Q: What does r²SCAN give for Hf₄Rh₁₂P (Im3̄m)?
A: The energy above hull is 0.0 meV/atom, the cohesive energy is 6.38 eV/atom, the states at Fermi level is 0.74 per eV per atom, the unenhanced Sommerfeld coefficient is 29.6 mJ/(mol K²), the density is 12.84 g/cm³ and the formation energy with spin-orbit coupling is -0.846 eV/atom.

Task: estimate the r²SCAN result for Sr₂PdSi₃ (P6/mmm).
Answer: energy above hull 0.0 meV/atom, cohesive energy 4.32 eV/atom, states at Fermi level 0.33 per eV per atom, unenhanced Sommerfeld coefficient 4.62 mJ/(mol K²) and density 4.39 g/cm³

Q: What does r²SCAN give for Cr3MnRh4 (I4/mmm)?
A: The energy above hull is 0.0 meV/atom, the cohesive energy is 4.66 eV/atom, the states at Fermi level is 0.99 per eV per atom, the unenhanced Sommerfeld coefficient is 18.56 mJ/(mol K²) and the density is 9.48 g/cm³.

Q: What does r²SCAN give for CaY₂ZrN₄ (P2/m)?
A: The energy above hull is 80 meV/atom, the cohesive energy is 6.18 eV/atom, the states at Fermi level is 0.011 per eV per atom, the unenhanced Sommerfeld coefficient is 0.24 mJ/(mol K²) and the density is 5.46 g/cm³.

Task: estimate the r2SCAN+rVV10 result for Co₂Nb₄MoSe₁₂ (C2/m).
Answer: energy above hull 98 meV/atom, cohesive energy 4.72 eV/atom, states at Fermi level 0.22 per eV per atom, unenhanced Sommerfeld coefficient 9.7 mJ/(mol K²) and density 6.25 g/cm³

Task: estimate the r²SCAN result for SrPdPtSn (R3m).
Answer: energy above hull 42 meV/atom, cohesive energy 4.49 eV/atom, states at Fermi level 0.46 per eV per atom, unenhanced Sommerfeld coefficient 4.28 mJ/(mol K²), density 8.78 g/cm³ and formation energy with spin-orbit coupling -0.760 eV/atom

Q: What does r²SCAN give for TiMo₇ (P4/mmm)?
A: The energy above hull is 5 meV/atom, the cohesive energy is 5.60 eV/atom, the states at Fermi level is 0.49 per eV per atom, the unenhanced Sommerfeld coefficient is 9.28 mJ/(mol K²) and the density is 9.57 g/cm³.

Q: What does r²SCAN give for Ca₃Ni₈Sn (R3m)?
A: The energy above hull is 93 meV/atom, the cohesive energy is 4.03 eV/atom, the states at Fermi level is 0.72 per eV per atom, the unenhanced Sommerfeld coefficient is 20.4 mJ/(mol K²), the density is 6.72 g/cm³ and the formation energy with spin-orbit coupling is -0.138 eV/atom.

Task: estimate the r2SCAN+U result for Y₂Fe₂O₇ (Fd3̄m).
Answer: energy above hull 33 meV/atom, states at Fermi level 0.17 per eV per atom, unenhanced Sommerfeld coefficient 4.4 mJ/(mol K²) and density 5.30 g/cm³

Q: What does r²SCAN give for Ba₅Rh₃ (P6₃/mcm)?
A: The energy above hull is 61 meV/atom, the cohesive energy is 3.48 eV/atom, the states at Fermi level is 0.56 per eV per atom, the unenhanced Sommerfeld coefficient is 10.56 mJ/(mol K²) and the density is 6.43 g/cm³.

Task: estimate the r²SCAN result for Tb₅Si₃C (P6₃/mcm).
Answer: energy above hull 51 meV/atom, states at Fermi level 0.76 per eV per atom, unenhanced Sommerfeld coefficient 16.02 mJ/(mol K²) and density 7.32 g/cm³

Q: What does r²SCAN give for Co₂MoAl (P4/mmm)?
A: The energy above hull is 59 meV/atom, the cohesive energy is 4.88 eV/atom, the states at Fermi level is 0.32 per eV per atom, the unenhanced Sommerfeld coefficient is 3.04 mJ/(mol K²) and the density is 8.09 g/cm³.

Task: estimate the r²SCAN result for Zn3Ga4 (R-3).
Answer: energy above hull 151 meV/atom, cohesive energy 2.10 eV/atom, states at Fermi level 0.35 per eV per atom, unenhanced Sommerfeld coefficient 5.81 mJ/(mol K²) and density 6.72 g/cm³

Task: estimate the r²SCAN result for FeAu₄ (I4/m).
Answer: energy above hull 52 meV/atom, cohesive energy 3.62 eV/atom, states at Fermi level 0.43 per eV per atom, unenhanced Sommerfeld coefficient 5.10 mJ/(mol K²), density 16.77 g/cm³ and formation energy with spin-orbit coupling 0.039 eV/atom

Task: estimate the r²SCAN result for NaLiUSe₃ (C2/m).
Answer: energy above hull 6 meV/atom, cohesive energy 4.16 eV/atom, states at Fermi level 0.14 per eV per atom, unenhanced Sommerfeld coefficient 1.98 mJ/(mol K²), density 5.64 g/cm³ and formation energy with spin-orbit coupling -1.547 eV/atom

Task: estimate the r²SCAN result for Sc4MnZn3 (P4/mmm).
Answer: energy above hull 22 meV/atom, cohesive energy 3.28 eV/atom, states at Fermi level 0.92 per eV per atom, unenhanced Sommerfeld coefficient 17.28 mJ/(mol K²) and density 4.78 g/cm³

Task: estimate the r²SCAN result for La₂ZnGe₃ (Fmmm).
Answer: energy above hull 20 meV/atom, cohesive energy 4.27 eV/atom, states at Fermi level 0.38 per eV per atom, unenhanced Sommerfeld coefficient 5.34 mJ/(mol K²) and density 6.71 g/cm³

Q: What does r²SCAN give for Pd4Zn3Si (I4/mmm)?
A: The energy above hull is 35 meV/atom, the cohesive energy is 3.72 eV/atom, the states at Fermi level is 0.37 per eV per atom, the unenhanced Sommerfeld coefficient is 7.04 mJ/(mol K²) and the density is 9.74 g/cm³.

Task: estimate the r²SCAN result for Tb₃Co₄Ge₁₃ (Pm3̄n).
Answer: energy above hull 73 meV/atom, states at Fermi level 0.29 per eV per atom, unenhanced Sommerfeld coefficient 13.6 mJ/(mol K²) and density 8.27 g/cm³

Task: estimate the r²SCAN result for MgCuGe (P4/nmm).
Answer: energy above hull 7 meV/atom, cohesive energy 3.35 eV/atom, states at Fermi level 0.28 per eV per atom, unenhanced Sommerfeld coefficient 1.98 mJ/(mol K²) and density 5.43 g/cm³

Task: estimate the r²SCAN result for TlCePa₂O₈ (I4̄m2).
Answer: energy above hull 46 meV/atom, cohesive energy 6.72 eV/atom, states at Fermi level 0.30 per eV per atom, unenhanced Sommerfeld coefficient 8.4 mJ/(mol K²), density 9.59 g/cm³ and formation energy with spin-orbit coupling -3.267 eV/atom

Q: What does r2SCAN+rVV10 give for Gd4CoAt5 (P-1)?
A: The energy above hull is 0.0 meV/atom, the states at Fermi level is 0.14 per eV per atom, the unenhanced Sommerfeld coefficient is 3.2 mJ/(mol K²), the density is 8.07 g/cm³ and the formation energy with spin-orbit coupling is -0.904 eV/atom.

Q: What does r²SCAN give for NbSiAs (P4/nmm)?
A: The energy above hull is 0.0 meV/atom, the cohesive energy is 5.30 eV/atom, the states at Fermi level is 0.17 per eV per atom, the unenhanced Sommerfeld coefficient is 1.23 mJ/(mol K²) and the density is 6.69 g/cm³.

Q: What does r²SCAN give for Y₃Rh₂B₂N₃ (I4/mmm)?
A: The energy above hull is 16 meV/atom, the cohesive energy is 6.41 eV/atom, the states at Fermi level is 0.26 per eV per atom, the unenhanced Sommerfeld coefficient is 6.0 mJ/(mol K²) and the density is 6.78 g/cm³.

Q: What does r²SCAN give for YNiB₄ (Pbam)?
A: The energy above hull is 63 meV/atom, the cohesive energy is 6.16 eV/atom, the states at Fermi level is 0.29 per eV per atom, the unenhanced Sommerfeld coefficient is 4.02 mJ/(mol K²) and the density is 5.50 g/cm³.

Task: estimate the r²SCAN result for La₃Pd₅Al₆ (Pmmn).
Answer: energy above hull 55 meV/atom, cohesive energy 4.67 eV/atom, states at Fermi level 0.47 per eV per atom, unenhanced Sommerfeld coefficient 15.7 mJ/(mol K²) and density 6.72 g/cm³

Task: estimate the r²SCAN result for Nb14RhPd (Cmmm).
Answer: energy above hull 28 meV/atom, cohesive energy 6.34 eV/atom, states at Fermi level 0.89 per eV per atom, unenhanced Sommerfeld coefficient 33.4 mJ/(mol K²) and density 8.96 g/cm³

Task: estimate the r²SCAN result for YPd₄Ga₂ (P4₂/mnm).
Answer: energy above hull 54 meV/atom, cohesive energy 4.52 eV/atom, states at Fermi level 0.35 per eV per atom, unenhanced Sommerfeld coefficient 5.81 mJ/(mol K²) and density 9.13 g/cm³

Q: What does r²SCAN give for V₂RuPt (Cmmm)?
A: The energy above hull is 41 meV/atom, the cohesive energy is 5.79 eV/atom, the states at Fermi level is 0.57 per eV per atom, the unenhanced Sommerfeld coefficient is 5.40 mJ/(mol K²), the density is 11.98 g/cm³ and the formation energy with spin-orbit coupling is -0.465 eV/atom.

Task: estimate the r²SCAN result for Sc₃AgC (I4/mcm).
Answer: energy above hull 0.0 meV/atom, cohesive energy 4.99 eV/atom, states at Fermi level 0.96 per eV per atom, unenhanced Sommerfeld coefficient 11.35 mJ/(mol K²) and density 4.64 g/cm³

Task: estimate the r²SCAN result for CaZn₂Al₂ (P4/nmm).
Answer: energy above hull 42 meV/atom, cohesive energy 2.74 eV/atom, states at Fermi level 0.35 per eV per atom, unenhanced Sommerfeld coefficient 4.10 mJ/(mol K²) and density 3.89 g/cm³

Q: What does r²SCAN give for Y11Co4Zn9 (Cmmm)?
A: The energy above hull is 42 meV/atom, the cohesive energy is 3.51 eV/atom, the states at Fermi level is 0.56 per eV per atom, the unenhanced Sommerfeld coefficient is 31.9 mJ/(mol K²) and the density is 5.90 g/cm³.